First-principles data

DFT-HSE06 gives SrZrSiO5 (C2/c) an electronic part of the relative permittivity (εel) of 3.28, a refractive index n of 1.81, a birefringence δ of 0.082, a reflectivity below the band gap of 0.083 and an electronic polarizability of 11.1 Å³ per formula unit. DFT-HSE06 predicts that CoN4H10S2O8 (P-1, #2) has an electronic part of the relative permittivity (εel) of 2.58, a refractive index n of 1.60, a birefringence δ of 0.031, a reflectivity below the band gap of 0.054 and an electronic polarizability of 17.2 Å³ per formula unit. DFT-HSE06 gives CuBaO2 (Cmcm, #63) an electronic part of the relative permittivity (εel) of 4.06, a refractive index n of 2.01, a birefringence δ of 0.223, a reflectivity below the band gap of 0.113 and an electronic polarizability of 7.81 Å³ per formula unit. DFT-r2SCAN gives Sc2Mo3O12 (Pbcn) an electronic part of the relative permittivity (εel) of 3.18, an ionic contribution to the dielectric constant of 5.68, a refractive index n of 1.78, a birefringence δ of 0.031, a reflectivity below the band gap of 0.079 and an electronic polarizability of 31.0 Å³ per formula unit. r²SCAN+U and HSE06 predicts that CoMnCr2O6 (R3) has an electronic part of the relative permittivity (εel) of 6.28, an ionic contribution to the dielectric constant of 5.99, a refractive index n of 2.51, a birefringence δ of 0.003, a reflectivity below the band gap of 0.184 and an electronic polarizability of 14.8 Å³ per formula unit. DFT-HSE06 predicts that sillenite-type Bi12GeO20 has an electronic part of the relative permittivity (εel) of 5.26. HSE06, on the structure from r²SCAN+U predicts that Ti8Fe4GdCa2NaO24 (Pmm2, #25) has an electronic part of the relative permittivity (εel) of 5.44. DFT-r2SCAN predicts that Cs2LiIrC6N6 (Fm-3m, #225) (remark: has imaginary modes) has an electronic part of the relative permittivity (εel) of 2.60, a refractive index n of 1.61, a birefringence δ of 0.000, a reflectivity below the band gap of 0.055, an electronic polarizability of 25.6 Å³ per formula unit and a highest polar LO phonon frequency of 2196 cm-1.